Co4Pt5In (P4/mmm) | GGA-PBEsol | unit-cell parameter a: 2.733 Å | c lattice constant: 18.46 Å | D_calc: 15.97 g/cm^3 | ⟨d_NN⟩: 2.634 Å
Sr3Au2Rh2Ge4 (C2/m), Co_Rh defect, 1 in every 6 substituted | r²SCAN | unit-cell parameter a: 6.182 Å | unit-cell parameter b: 25.40 Å | c lattice constant: 4.339 Å | average distance from the dopant site to its 4 nearest neighbors: 2.393 Å | relative change in mean atomic volume: 0.016 %
SnC9Si2 (P-4m2), +1.2% uniaxial strain along [110] | r²SCAN | unit-cell parameter a: 2.864 Å | c lattice constant: 12.76 Å | D_calc: 4.489 g/cm^3 | ⟨d_NN⟩: 1.736 Å | minimum first-shell coordination distance d_min of C: 1.643 Å | first-shell C bond distance (max.): 1.839 Å
BaRh2GeAs (I4mm), -1.5% biaxial strain in the (001) plane | r²SCAN | unit-cell parameter a: 4.034 Å | c lattice constant: 13.12 Å | D_calc: 7.633 g/cm^3 | ⟨d_NN⟩: 2.622 Å | minimum first-shell coordination distance d_min of Ba: 3.425 Å | first-shell Ba bond distance (max.): 4.034 Å
Sr2MnZnO2S2 (Cm) | r²SCAN | unit-cell parameter a: 6.815 Å | unit-cell parameter b: 3.940 Å | c lattice constant: 11.61 Å
Rh5Al3 (Cmmm) | r²SCAN | unit-cell parameter a: 6.378 Å | unit-cell parameter b: 8.293 Å | c lattice constant: 4.093 Å | D_calc: 9.135 g/cm^3 | ⟨d_NN⟩: 2.563 Å | minimum first-shell coordination distance d_min of Al: 2.500 Å
Zr4AsSe5 (C2/m), -2.4% biaxial strain parallel to (001) | r²SCAN | unit-cell parameter a: 16.18 Å | unit-cell parameter b: 3.725 Å | c lattice constant: 7.809 Å | D_calc: 6.010 g/cm^3 | ⟨d_NN⟩: 2.651 Å | minimum first-shell coordination distance d_min of Zr: 2.637 Å
antifluorite disodium selenide (Fm-3m) | B3LYP | unit-cell parameter a: 6.848 Å; vs experiment: a = 6.823 Å (antifluorite)